Simulation summary

At the DFT-r2SCAN level, Dy2Cr2C3 (C2/m) shows a second-order elastic constant C46 of 18.9 GPa. At the RPA@r2SCAN level, Co3Al2B2 (Cmmm) (remark: doubtful: it includes the strain energy of another functional's geometry) shows a formation energy of -0.29 eV atom⁻¹. According to r2SCAN+rVV10, BaSrZn (P4/nmm) has a cell volume per atom of 39.4 Å³ per atom. At the r2SCAN+rVV10 level, a (0001) slab of Sn2O3 (R-3) (Sn termination above 3 O, from the bulk band edges) shows a valence band maximum below the vacuum level of 5.29 eV. According to r2SCAN+rVV10, SrCuScTe3 (P2_1/m) has a second-order elastic constant C11 of 54.2 GPa, a second-order elastic constant C12 of 28.1 GPa, a second-order elastic constant C13 of 36.3 GPa, a second-order elastic constant C22 of 96.9 GPa, a second-order elastic constant C23 of 24.8 GPa and a second-order elastic constant C33 of 71.5 GPa. At the DFT-r2SCAN level, Mg5In5Sn2 (C2/m) shows a cell volume per atom of 23.7 Å³ per atom. According to DFT-r2SCAN, CaLaMg2Ni (P4/mmm) has a L* value of 76, an a* value of -1, a CIELAB b* of 0.00 and a colour coordinate C* (CIELAB) of 1. At the DFT-r2SCAN level, CaZnSi3O8 (P-1) shows a second-order elastic constant C11 of 167 GPa, a second-order elastic constant C12 of 53.2 GPa, a second-order elastic constant C13 of 49.2 GPa, a second-order elastic constant C22 of 116 GPa, a second-order elastic constant C23 of 50.4 GPa and a second-order elastic constant C33 of 198 GPa. According to DFT-r2SCAN, Y2Mn3Al9 (Cmcm) has a ρ × λ (worst axis) of 58.3 ×10⁻¹⁶ Ω m² and a transport spin polarization of -5 %. According to DFT-HSE06, Ba5SrTe2Se4 (C2/m) has a mass density of 4.928 g/cc, a mean NN distance of 3.311 Å, a unit-cell edge length a of 24.72 Å, a b-axis length of 4.737 Å, a unit-cell edge length c of 8.209 Å and a cell angle beta (conventional cell) of 109.4 deg. At the r2SCAN+rVV10 level, CaCuVTe3 (P2_1/m) shows a cell volume per atom of 25.1 Å³ per atom. According to DFT-r2SCAN, Ti3AlC2 (P6_3/mmc) (ε_biax = -2% in the (11-20) plane) has a strain along the (11-20) plane normal of 0.885 %.